{"compound": "15R-SiC", "space_group": "R3m", "method": "Tersoff (force field)", "unit cell volume (hexagonal axes) [Å³]": 302.6, "number of formula units Z": 15, "volume per atom [Å³]": 10.09}
{"compound": "Ca1 Cd2", "space_group": "P6/mmm", "method": "DFT (PBE)", "cell volume V (Z = 1) [Å³]": 79.81}
{"compound": "Br6 Rb2 Ti1", "space_group": "I4/m", "method": "DFT (PBEsol)", "volume of the conventional unit cell (Z = 2) [Å³]": 563.0}
{"compound": "Bi1 Br1 Ca1 O2", "space_group": "Cmcm", "method": "r2SCAN meta-GGA", "volume of the conventional unit cell (20 atoms) [Å³]": 396.8, "volume per atom [Å³]": 19.84}